Computed values

crystal	symmetry	method	result	observed
orthorhombic Ni<sub>2</sub>ZrHf	Amm2	r2SCAN	formation energy relative to the convex hull 1 meV atom⁻¹; atomization energy per atom 5.82 eV per atom; DOS at the Fermi level 0.50 per eV per atom; bare linear specific-heat coefficient γ<sub>b</sub> 4.76 mJ/(mol K²); theoretical density 9.89 g cm⁻³; formation enthalpy with spin-orbit coupling -0.482 eV per atom	-
Fe3Al	P2/m	r2SCAN	formation energy relative to the convex hull 47 meV atom⁻¹; atomization energy per atom 4.54 eV per atom; DOS at the Fermi level 0.44 per eV per atom; bare linear specific-heat coefficient γ<sub>b</sub> 4.12 mJ/(mol K²); theoretical density 6.61 g cm⁻³	Fe3Al (Fm-3m): density 6.72 g/cm³